| Crystal | Space group | Case | Theory | Remark | Defect formation energy E^f for a mid-gap Fermi level [eV] |
|---|---|---|---|---|---|
| ferroelectric orthorhombic hafnium oxide | - | P_i, in the growth that favours it most | r²SCAN with HSE06 band edges | - | 4.88 |
| monoclinic strontium molybdate (SrMoO4) | P2_1/c | H_i, in the growth that favours it most | r²SCAN with HSE06 band edges | - | 0.36 |
| Ag3AsS4 | Pmn21 | substitutional erbium on the silver site, site 2a at 0 0.15 0, in the growth that favours it most | r²SCAN with HSE06 band edges | further charges may be stable | 1.86 |
| Cd3BeS4 | I-42m | Al on Be's site, in the growth that favours it most | r²SCAN with HSE06 band edges | - | -0.82 |
| BiZn2VO6 | P-1 | Zn vacancy, site 2i at 0.28 0.91 0.59, in the growth that favours it most | r²SCAN with HSE06 band edges | further charges may be stable | 2.02 |